Calculated properties

With r²SCAN, we obtain for BaY₃Pt₄ intermetallic [Pmn2₁] a unit cell volume (Z = 2) of 381.1 Å³.
With PBEsol, we obtain for hexagonal tripotassium antimonide a cell volume V of 335.3 Å³ and a number of atoms in the cell of 8.
With r²SCAN, we obtain for the hafnium zirconium manganese silicide HfZrMnSi₂ [C2/m] a unit cell volume (20 atoms) of 319.5 Å³.
With r²SCAN, we obtain for C15 PbAu₂ a unit-cell volume of 525.5 Å³ and a number of atoms in the cell of 24.